crystal	symmetry	theory	result
trigonal Co2Pt	P-3m1	MEAM (force field)	volume of the unit cell (Z = 1) 38.34 Å³
orthorhombic GaN4ScY2	Pmm2	GGA-PBEsol	volume of the unit cell (8 atoms) 99.30 Å³
tetragonal LaMg6Zr	P4/mmm	GGA-PBEsol	volume of the unit cell (Z = 1) 187.9 Å³
tetragonal AgBCdHgSe4	I-4	r²SCAN	volume of the unit cell (Z = 2) 384.4 Å³
cubic RuW	Fd-3m	MACE-MPA-0 (machine-learned potential)	volume of the unit cell (Z = 16) 477.8 Å³
4H-SnS2	P63mc	HSE06+D3	volume of the unit cell 130.9 Å³; number of formula units Z 2
monoclinic O8Sn3Zn2	C2/m	MACE-MPA-0+D3(BJ) (machine-learned potential)	volume of the unit cell 327.5 Å³; number of atoms in the cell 26
tetragonal AsIn2N	P-4m2	PET-OMAD-S (machine-learned potential)	volume of the unit cell 84.89 Å³; number of formula units Z 1